{"compound": "lithium orthoniobate", "space_group": "P2/c", "system": "V(O), site 4g at 0.26 0.14 0.02, in the growth that favours it most", "method": "r²SCAN with HSE06 band edges", "defect formation energy ΔHD,q (q = +1, EF = EV) [eV]": -1.89}
{"compound": "Ag2MgSnS4", "space_group": "P-42m", "system": "Mg on Ag's site, in the growth that favours it most", "method": "r²SCAN with HSE06 band edges", "remark": "further charges may be stable", "defect formation energy ΔHD,q (q = +1, EF = EV) [eV]": -0.52}